Computed values

| crystal | symmetry | system | method | remark | E_form [eV] |
|---|---|---|---|---|---|
| Ti4AlSiC2 | P-6m2 | neutral C interstitial, 32-atom cell, from the pure elements | PET-OMAD-S (machine-learned potential) | - | 0.86 |
| TaRu₅ | C2/c, monoclinic | neutral Ta vacancy, Ru-rich limit, 36-atom supercell | PET-MAD-S 1.6 (machine-learned potential) | - | 2.94 |
| LaTa₂Ru₃ | P4/mmm, tetragonal | neutral La vacancy, 24-atom supercell, elemental reference states | r²SCAN | - | 2.23 |
| PdAu₁₂Ag₃ | P4/mmm, tetragonal | neutral Au vacancy (site 5 of 5), 32-atom supercell, elemental reference states | HSE | doubtful: it includes the strain energy of another functional's geometry | 0.58 |
| Pt₃TeS₂Se₃ | P3m1, trigonal | neutral S vacancy (site 1 of 2), 36-atom supercell, elemental reference states | r²SCAN | doubtful: it includes the strain energy of another functional's geometry | 1.92 |
| RhAl₆Ge₂ | P31m, trigonal | neutral Al vacancy (11-fold site), 54-atom supercell, elemental reference states | OFR2 | doubtful: it includes the strain energy of another functional's geometry | 0.41 |
| SrIrO₄ | C2/c, monoclinic | neutral Ir vacancy, at the Ir-rich extreme | r²SCAN | - | 5.03 |
| Ca3IrSn3 | P-1 | neutral N interstitial, 28-atom cell, from the pure elements | PET-OMat-S (machine-learned potential) | - | 0.20 |
| In₂VO₄(AsO₄) | Pmc2₁, orthorhombic | neutral O vacancy, at the O-rich extreme | r²SCAN | - | 2.40 |
| Al4B6O15 | R3 | neutral Al vacancy, site 9b at 0.02 0.77 0.06, Al-rich | r²SCAN | - | 13.47 |
| CaP₄ | P2₁/c, monoclinic | neutral P vacancy (3-fold site), Ca-rich limit, 30-atom supercell | PBEsol+D3(BJ) | doubtful: it includes the strain energy of another functional's geometry | 1.42 |
| GdTlS₂ | R3̄m, rhombohedral | neutral S vacancy, 28-atom supercell, elemental reference states | r²SCAN | - | 4.28 |
| MgGa₃Ru₄(BO₃)₈ | R3̄, rhombohedral | neutral O vacancy, at the O-rich extreme | r²SCAN | - | 4.67 |
| Y2Pt3CuGa4 | P-4m2 | neutral Pt-on-Ga antisite (site 3 of 3), 30-atom cell, from the pure elements | r²SCAN+SOC | doubtful: it includes the strain energy of another functional's geometry | 0.67 |
| Au6Cu2Ga | C2/m | neutral Au-on-Ga antisite, 36-atom cell, from the pure elements | LDA | doubtful: it includes the strain energy of another functional's geometry | 0.44 |
| Y₃NiGa₃Sn₂ | P31m, trigonal | neutral Ga on the Sn site, 27-atom supercell, elemental reference states | GGA-PBEsol | - | -0.04 |